First-principles data

Calculations on Y₃CuGeSe₇ [No. 173] with r²SCAN yield a fixed-lattice dE_VBM/dT at 300 K of 0.23 meV/K, a VBM ZPR (fixed lattice) of 42 meV and a valence band edge shift at 300 K (fixed lattice) of 89 meV.